* ScV0.5P0.5O4 (I41/amd), random mixed crystal: DFT-r2SCAN energy of mixing 4.3 meV atom⁻¹, interaction parameter Ω 0.104 eV per shared site, ρ_calc 3.74 g/cm³, deviation from Vegard's law, (V − V_Vegard)/V_Vegard 0.0 %
* Zr1.25Y3.75Si3 (P63/mcm), random mixed crystal: DFT-r2SCAN energy of mixing 64.4 meV atom⁻¹, interaction parameter Ω 0.550 eV per shared site, ρ_calc 4.76 g/cm³, deviation from Vegard's law, (V − V_Vegard)/V_Vegard -0.6 %
* Al1.875Lu0.125O3 (R-3c), random mixed crystal: DFT-r2SCAN energy of mixing 41.5 meV atom⁻¹, interaction parameter Ω 1.772 eV per shared site, ρ_calc 4.56 g/cm³, deviation from Vegard's law, (V − V_Vegard)/V_Vegard 0.1 %
* Zr0.938Ni0.062O2 (P21/c), random mixed crystal: DFT-r2SCAN energy of mixing 31.8 meV atom⁻¹, interaction parameter Ω 1.630 eV per shared site, spin magnetisation per atom 0.00 Bohr magnetons per atom, ρ_calc 5.75 g/cm³, deviation from Vegard's law, (V − V_Vegard)/V_Vegard 0.7 %
* Nb0.222Ta0.778S3 (P21/m), random mixed crystal: r²SCAN+rVV10 energy of mixing -0.3 meV atom⁻¹, interaction parameter Ω -0.007 eV per shared site, ρ_calc 5.70 g/cm³, deviation from Vegard's law, (V − V_Vegard)/V_Vegard 0.0 %